Computed values

1. ZnInCd3 [#8]: OFR2 unit cell volume (10 atoms) 223.5 Å³
2. IrRuZnGa [#216]: r2SCAN unit cell volume 217.1 Å³, number of atoms in the cell 16
3. LiYPdSn [F-43m]: HSE06 unit cell volume 301.3 Å³, number of atoms in the cell 16
4. Y2CoSi2 [C2/m]: r2SCAN+rVV10 unit cell volume (20 atoms) 374.6 Å³, volume per atom 18.73 Å³
5. FeRh2S4 [Fd-3m]: r2SCAN unit cell volume (Z = 8) 963.2 Å³, volume per atom 17.20 Å³
6. Ag4Sn3Se8 [#166]: MACE-MPA-0 (machine-learned potential) unit cell volume (hexagonal axes, 45 atoms) 1153 Å³
7. Cd2ZnHgSSe3 [#6]: Stillinger-Weber (force field) unit cell volume 205.9 Å³, number of formula units Z 1
8. Nb3Ru4Mo [#123]: r2SCAN+SOC unit cell volume 124.5 Å³, number of formula units Z 1, volume per atom 15.56 Å³
9. Fe4PtAl5 [#123]: PBEsol unit cell volume 120.0 Å³, number of atoms in the cell 10
10. B2 TiCo [#221]: r2SCAN+rVV10 unit cell volume 26.42 Å³, number of atoms in the cell 2
11. Sc4OsSnBi2 [#123]: r2SCAN unit cell volume 180.7 Å³, number of atoms in the cell 8
12. Cr2MoSi [Ama2]: r2SCAN unit cell volume 199.0 Å³, number of atoms in the cell 16, volume per atom 12.44 Å³
13. Sr4Te2BrCl3 [Cm]: r2SCAN unit cell volume 661.3 Å³, number of formula units Z 2
14. EuZnGaSi5As2 [#164]: r2SCAN unit cell volume (Z = 2) 427.0 Å³, volume per atom 21.35 Å³
15. Ag3O2 [#71]: PBEsol unit cell volume 137.3 Å³, number of atoms in the cell 10, volume per atom 13.73 Å³
16. Sc2Hf3C4O [#160]: PBEsol unit cell volume (hexagonal axes) 365.3 Å³, number of formula units Z 3